First-principles data

We ran r2SCAN+rVV10 on Ag3BO3 (R32, rhombohedral) and found that its conventional cell volume (hexagonal axes) is 273.4 Å³ and its number of formula units Z is 3.
We ran r2SCAN on FePt3V2 (C2/m, monoclinic) and found that its conventional cell volume is 170.5 Å³ and its number of formula units Z is 2.
We ran PET-OMat-S (machine-learned potential) on Ge7SeSnTe7 (Cm, monoclinic) and found that its conventional cell volume is 915.1 Å³, its number of formula units Z is 2 and its volume per atom is 28.60 Å³.
We ran r2SCAN on HgS3TeZn3 (Cm, monoclinic) and found that its conventional cell volume is 370.0 Å³, its number of formula units Z is 2 and its volume per atom is 23.12 Å³.
When Be4CuV (R-3m, rhombohedral) is calculated with r2SCAN, the conventional cell volume (hexagonal axes, 36 atoms) is 334.1 Å³ and the volume per atom is 9.280 Å³.
We ran r2SCAN on MgZn2Se2Te (P3m1) and found that its conventional cell volume is 155.8 Å³ and its number of formula units Z is 1.
We ran r2SCAN+rVV10 on CKS3Tl (Cc, monoclinic) and found that its conventional cell volume is 577.7 Å³ and its number of atoms in the cell is 24.
We ran HSE06 on BeGa4MgMn2Mo3O16 (P63mc, hexagonal) and found that its conventional cell volume (54 atoms) is 572.4 Å³.
When CaCs2F4 (I4/mmm, tetragonal) is calculated with HSE06, the conventional cell volume is 306.5 Å³ and the number of formula units Z is 2.
We ran HSE06 on LaMg2NbO6 (C2/m, monoclinic) and found that its conventional cell volume is 267.4 Å³, its number of atoms in the cell is 20 and its volume per atom is 13.37 Å³.
When O5Ta2 (Cmmm, orthorhombic) is calculated with SevenNet-l3i5 (machine-learned potential), the conventional cell volume is 198.1 Å³, the number of formula units Z is 2 and the volume per atom is 14.15 Å³.
We ran r2SCAN+rVV10 on KInSe2 (I4/mcm) and found that its conventional cell volume (Z = 4) is 446.2 Å³.
When Br3Cl3Na8O (R-3m, rhombohedral) is calculated with r2SCAN+rVV10, the conventional cell volume (hexagonal axes, Z = 3) is 1092 Å³.
We ran r2SCAN on Ag3CoIn6Ni2 (Pm, monoclinic) and found that its conventional cell volume is 218.0 Å³ and its number of formula units Z is 1.
We ran HSE12s on ordered Sr0.75Ca0.25H2 (I4/mmm, tetragonal) and found that its conventional cell volume is 377.7 Å³ and its number of atoms in the cell is 24.
When Al4SbAs3 (P21) is calculated with PET-OMAD-S+D3(BJ) (machine-learned potential), the conventional cell volume is 342.7 Å³ and the number of formula units Z is 2.